At the r2SCAN level, ZnPt2Sr2 (C2/c, #15) shows a permittivity at 633 nm (ε1) of -0.42 and a permittivity at 633 nm (ε2) of 13.
According to r2SCAN, Ga3Pt4La2Si (P-4m2, #115) has a permittivity at 633 nm (ε1) of -4.6 and a permittivity at 633 nm (ε2) of 13.
At the r2SCAN level, RhMgGe (P4/nmm, #129) shows a permittivity at 633 nm (ε1) of 1.7 and a permittivity at 633 nm (ε2) of 17.
According to r2SCAN, In3Hf5B (P6_3/mcm, #193) has a permittivity at 633 nm (ε1) of -0.21 and a permittivity at 633 nm (ε2) of 19.
According to r2SCAN, Al2CuBa (Cmcm, #63) has a permittivity at 633 nm (ε1) of 1.7 and a permittivity at 633 nm (ε2) of 17.
At the r2SCAN level, Cu2Pd5Ti (Pbam, #55) shows a permittivity at 633 nm (ε1) of -12 and a permittivity at 633 nm (ε2) of 34.
According to r²SCAN+rVV10, TaZrSe4 (P2/m, #10) has a permittivity at 633 nm (ε1) of 2.0 and a permittivity at 633 nm (ε2) of 11.
At the r2SCAN level, CoTiB (P-62m, #189) shows a permittivity at 633 nm (ε1) of 11 and a permittivity at 633 nm (ε2) of 24.
At the r2SCAN level, CaMgAuAl (Amm2) shows a permittivity at 633 nm (ε1) of -1.3 and a permittivity at 633 nm (ε2) of 18.
At the r²SCAN+rVV10 level, Ba3Au4Bi4 (Immm) shows a permittivity at 633 nm (ε1) of 2.0 and a permittivity at 633 nm (ε2) of 18.
At the r2SCAN level, MgNiRh4Ga2 (P4/mmm) shows a permittivity at 633 nm (ε1) of -2.0 and a permittivity at 633 nm (ε2) of 24.
According to r2SCAN, PtIr2Rh8 (C2/m, #12) has a permittivity at 633 nm (ε1) of -36 and a permittivity at 633 nm (ε2) of 34.